Simulation summary

| Compound | Space group | System | Functional | Remark | Result |
|---|---|---|---|---|---|
| V$_3$WRh$_6$ | P2$_1$/m, no. 11 | - | r2SCAN | - | energy of formation -0.34 eV per atom |
| LaBiF$_6$ | Amm2, no. 38 | n-type conduction | r2SCAN + SOC | - | Seebeck coefficient at 300 K (doping 1e+18 per cm³) -596 μV/K; Seebeck coefficient at 300 K (doping 1e+19 per cm³) -399 μV/K; Seebeck coefficient at 300 K (doping 1e+20 per cm³) -208 μV/K; Seebeck coefficient at 300 K (doping 1e+21 per cm³) -57 μV/K |
| AgAu$_3$Bi$_4$O$_8$ | R$\bar{3}$m, no. 166 | - | PBEsol | without LO-TO splitting | top optical phonon 601 cm⁻¹ |
| RbNa3Au2Sb2 | Pm | - | r2SCAN+rVV10 | - | energy above hull 39 meV/atom; cohesive energy 2.67 eV/atom; density 5.82 g/cm³; formation energy with spin-orbit coupling -0.480 eV/atom |
| SnGe3Te4 | Pmn21 | - | r2SCAN + SOC | The undoped crystal's own electrons and holes change the coefficient by 10 μV/K or more up to 10¹⁸ per cm³ at 600 K and up to 10¹⁹ at 900 K, and the second set's often at heavier doping and lower temperature too. Those values hang on the gap, and on giving electrons and holes the same relaxation time. r2SCAN usually makes a gap too narrow. HSE06 gives these bands a gap of 0.64 eV | undoped conductivity over relaxation time (300 K) 0.00021 ×10¹⁸ per Ω m s; undoped conductivity over relaxation time (600 K) 0.095 ×10¹⁸ per Ω m s; undoped conductivity over relaxation time (900 K) 1.0 ×10¹⁸ per Ω m s |
| UCuO$_4$ | P2$_1$/c, no. 14 | (010) face, d$_{slab}$ = 9.9 Å | PBEsol | - | density of states within about 0.2 eV of the Fermi level 0.604 states/eV per atom |
| NbW$_3$ | Immm, no. 71 | P = 8 GPa | PBEsol | without LO-TO splitting | top optical phonon 275 cm⁻¹ |
| Sr$_8$Mn$_7$O$_{22}$ | Cmce, no. 64 | - | r2SCAN+U | - | largest atomic moment 2.54 μB; magnetisation 0.00 T; lead of parallel spins over the best other order -62 meV per magnetic atom |
| Pd3Zn | Pm-3m | +1.5% biaxial strain in the (001) plane | WC | - | density of states within about 0.2 eV of the Fermi level 1.022 states/eV per atom; mean Fermi velocity 3.542 10⁵ m/s; energy relative to the unstrained cell 1.661 meV/atom; mean in-plane stress, positive in tension 1.065 GPa |
| YGaI | P$\bar{3}$m1, no. 164 | - | r2SCAN+rVV10 | - | volume 28.6 Å³ per atom |
| Sc$_6$In$_2$ON | P4/mmm, no. 123 | - | PBEsol | - | calculated band gap 0.00 eV |
| Ru2ZnP | Cmcm | - | r2SCAN | - | resistivity times mean free path along worst axis 20.7 ×10⁻¹⁶ Ω m² |
| monolayer PdSe2 on Au(111) | - | - | r2SCAN+rVV10 with HSE06 band edges | this method failed a lab check: a barrier's change between two contacts, against spectra | electron barrier 0.869 eV; hole barrier 1.376 eV |
| Rh2AlGe2 | P3m1 | - | r2SCAN+rVV10 | - | volume 15.3 Å³ per atom |
| Ta$_2$AlCo$_5$ | C222, no. 21 | ε = +2.4% along [100], all other strain components zero | LDA | - | net moment 0.23 μB per atom |
| Mg$_2$GaGe | P2$_1$/m, no. 11 | - | r2SCAN | - | reflectance (450 nm) 63 %; reflectance (550 nm) 54 %; reflectance (633 nm) 47 %; reflectance (650 nm) 46 % |
| Mg2CdZnS4 | I-42m | - | r2SCAN | - | net moment 0.00 μB per atom |
| Sc$_3$C | P$\bar{3}$m1, no. 164 | (01$\bar{1}$3) face | r2SCAN+rVV10 | - | surface energy 1.44 J/m² |
| SrNi$_2$Cu | R$\bar{3}$m, no. 166 | - | r2SCAN | - | volume 18.6 Å³ per atom |
| Cu$_2$SbTe$_2$ | P6$_3$/mmc, no. 194 | - | r2SCAN+rVV10 | - | volume 22.6 Å³ per atom |
| SbB$_{15}$Se$_{16}$ | Cm, no. 8 | - | a fit to the RPA's screening (on r2SCAN's bands) | - | inverse range of the screening 1.27 Å⁻¹ |
| Sr$_2$FeAlO$_6$ | P4/mmm, no. 123 | calculated at 300 K | r2SCAN+U | metallic, and in good metals electrons carry most of the heat; the lattice part leaves out scattering by electrons, so may be too high | lattice thermal conductivity (a) 7.8 W/(m K); lattice thermal conductivity (b) 7.8 W/(m K); lattice thermal conductivity (c) 6.2 W/(m K) |
| Sc3As2Se | Immm | - | r2SCAN | - | volume 20.5 Å³ per atom |
| BaMnS$_2$ | Cmcm, no. 63 | (010) face, S termination above Ba, from the bulk band edges | r2SCAN+rVV10 | - | surface electron affinity 3.49 eV |
| ordered InP$_{0.25}$Sb$_{0.75}$ | R3m, no. 160 | - | PET-OMAD-S (machine-learned potential) | - | bulk modulus 45 GPa |
| KBiTeO$_6$ | P312, no. 149 | - | r2SCAN | - | electrons per atom (filled shells, Te 5s) 0.7; band centre from the valence band top (filled shells, Te 5s) -8.90 eV; electrons per atom (filled shells, Te 5p) 1.3; band centre from the valence band top (filled shells, Te 5p) -4.56 eV; electrons per atom (filled shells, O 2p) 5.0; band centre from the valence band top (filled shells, O 2p) -1.71 eV |
| TiGe$_2$O$_6$ | C2/c, no. 15 | (110) face | the study of adsorption in HSE06 (starting from r2SCAN's structures) | - | adsorption energy of CO by HSE06 -0.15 eV |
| CuSbF$_6$ | Fm$\bar{3}$m, no. 225 | n-type conduction | HSE06 + SOC | - | Seebeck coefficient at 300 K (doping 1e+18 per cm³) -417 μV/K; Seebeck coefficient at 300 K (doping 1e+19 per cm³) -226 μV/K; Seebeck coefficient at 300 K (doping 1e+20 per cm³) -74 μV/K |
| Sc$_2$O$_3$ | Pna2$_1$, no. 33 | - | r2SCAN shifted to the HSE06 gap | - | onset of direct absorption at 1 per μm 6.12 eV; calculated onset above band gap 0.13 eV; onset of direct absorption at 10 per μm 6.39 eV; direct absorption at 589 nm 0.00 per μm; efficiency of an ideal solar cell 0.5 μm thick by direct absorption 0.0 % |
| Mn$_3$Se$_2$S$_4$ | Pbca, no. 61 | - | r2SCAN | - | density 4.22 g/cm³; energy above competing phases 87 meV/atom; cohesive energy 3.62 eV/atom |
| NH4CdBr3 | Pnma | - | r2SCAN+rVV10 | - | energy above hull 0.0 meV/atom; cohesive energy 2.96 eV/atom; density 4.05 g/cm³ |
| Zr$_4$Co$_7$Ga$_6$ | Im$\bar{3}$m, no. 229 | - | r2SCAN | - | largest spin moment within a sphere 1.49 μB |